Computed values

[r2SCAN+rVV10] sulfuryl fluoride (SO2F2) (#92): unit cell volume (Z = 4) = 283.0 Å³